Computed values

Formula & Symmetry & Case & Theory & Result \\
\hline
Tl$_{2}$YInBr$_{6}$ & R3 & - & r2SCAN+rVV10 & average atomic basin volume of thallium from Bader analysis 35.1 Å^3; average atomic basin volume of yttrium from Bader analysis 14.8 Å^3; average atomic basin volume of indium from Bader analysis 31.2 Å^3; average atomic basin volume of bromine from Bader analysis 39.6 Å^3 \\
MgPd5Al4 & P4/mmm & - & SevenNet-0 (machine-learned potential) & Voigt–Reuss–Hill shear modulus 28.48 GPa; VRH Young's modulus 79.97 GPa; C11 160.2 GPa; C12 127.0 GPa; C13 129.3 GPa; C33 156.6 GPa \\
HfTi2Mn9 & C2/m & - & r²SCAN & Mn–Mn nearest-neighbor distance 2.40 Å; shortest Ti–Mn bond length 2.78 Å; shortest Hf–Mn bond length 2.86 Å \\
C$_{8}$H$_{16}$Br$_{2}$S$_{2}$Se & C2/c & - & r2SCAN+rVV10 & normalized first moment of the occupied Br 4p projected density of states about the VBM -1.66 eV \\
NpRuSbH$_{2}$ & Cmcm & - & r²SCAN & Np atomic magnetic moment μ(Np) 3.39 μB; Ru atomic magnetic moment μ(Ru) 0.10 μB; Sb atomic magnetic moment μ(Sb) -0.05 μB \\
Ti4InN2S & P-6m2 & -2.4% biaxial strain in the (11-20) plane & PBEsol+DMFT & calculated VBM–CBM gap 0.0 eV \\
Zn(NH$_{3}$)CO$_{3}$ & Pna2$_{1}$ & - & r2SCAN+rVV10 & shear modulus 10.2 GPa; Young's modulus of elasticity 27.1 GPa; lateral contraction ratio ν 0.32; density 2.59 g/cm³; hydrostatic bulk modulus 22.8 GPa; universal anisotropic index 1.7 \\
KHTeOF$_{4}$ & P2$_{1}$ & - & r²SCAN & C$_{44}$ 5.0 GPa; C$_{55}$ 10.6 GPa; C$_{66}$ 8.8 GPa; C$_{15}$ 3.5 GPa; C$_{25}$ 1.5 GPa; C$_{35}$ 4.0 GPa \\